Calculated properties

CoAl(BO3)2 (space group R-3), (10-14) surface, no spin; r2SCAN; surface energy: 1.19 J/m²
TmNiSi2 (space group Cmcm), (131) surface, no spin; r2SCAN; surface energy: 1.47 J/m²
Bi₂Si₂O₇ (space group C2/m, No. 12), (110) surface plane, 16.7 Å film; SG4 (remark: doubtful: it includes the strain energy of another functional's geometry); surface energy: 0.63 J/m²
Ba₂CuO₃ (space group Immm, No. 71), (001) surface plane; r2SCAN; surface energy: 0.46 J/m²
MgLaPdAg (space group R3m, No. 160), (11-20) surface plane, 9.3 Å film; r2SCAN; surface energy: 0.99 J/m²
Mg₁₃Ag₁₂Al₄Ge₁₆ (space group I-43m, No. 217), (111) surface plane; PBEsol; surface energy: 0.56 J/m²
beta-divanadium nitride (space group P-31m, No. 162), (21-31) surface plane; r2SCAN; surface energy: 2.86 J/m²
HgNiO3 (space group R-3), (2-1-13) surface, no spin; r2SCAN+U; surface energy: 0.67 J/m²
PNF₂ (space group Cmc2₁, No. 36), (310) surface plane; r2SCAN+rVV10; surface energy: 0.12 J/m²
La₃Cu₂ (space group C2/m, No. 12), (20-3) surface plane; r2SCAN; surface energy: 0.78 J/m²
famatinite-type Cu₃AsSe₄, (001) surface plane, top layer a half-occupied layer of Cu, then 2 Se; r2SCAN; surface energy: 0.42 J/m²
K2TiBr4I2 (space group C2/m), (001) surface, 18.7 Å film; TPSS (remark: doubtful: it includes the strain energy of another functional's geometry); surface energy: 0.03 J/m²